Computed values

Ti2Pd3 (Cmcm, #63); HSE06; unit cell volume: 306.9 Å³; number of atoms in the cell: 20; volume per atom: 15.35 Å³
ZrTiPt10P2 (I4/mmm, #139); r2SCAN; cell volume: 436.3 Å³; number of formula units Z: 2
ScAlIn2O6 (R3); r2SCAN; volume of the unit cell (hexagonal axes): 338.4 Å³; number of atoms in the cell: 30
AuAg2 (C2/m, #12); EAM (force field); cell volume V: 203.5 Å³; number of atoms in the cell: 12